Simulation summary

Calculations on tetragonal Ag1 Ru1 Zn2 [#123] with r2SCAN yield a ΔE_f of -0.1 eV/atom.
Calculations on alpha-magnesium dihydride [#136] with r2SCAN (remark: doubtful) yield an average linear thermal expansion coefficient at 300 K of 4.968 ppm/K, an in-plane (⊥ c) coefficient of linear thermal expansion at 300 K of 3.768 ppm/K, a linear thermal expansivity along c at 300 K of 7.369 ppm/K and an average Grüneisen parameter at 300 K of 0.415.
Calculations on monoclinic Ac2 Cs3 Se6 Tm1 [#12] with r2SCAN+rVV10 (remark: 4f levels left out) yield a computed smallest direct gap of 2.70 eV, a computed electronic band gap E_g with SOC included of 2.35 eV and a computed minimum vertical band gap in the presence of SOC of 2.57 eV.
With r2SCAN, we obtain for triclinic Gd2 Mo4 O15 [#2] a 44 component of the elastic stiffness tensor in Voigt notation of 33.0 GPa, a 55 component of the elastic stiffness tensor in Voigt notation of 29.0 GPa, a 66 component of the elastic stiffness tensor in Voigt notation of 37.6 GPa, a 14 component of the elastic stiffness tensor in Voigt notation of -0.2 GPa, a 15 component of the elastic stiffness tensor in Voigt notation of 3.1 GPa and a 16 component of the elastic stiffness tensor in Voigt notation of -5.1 GPa.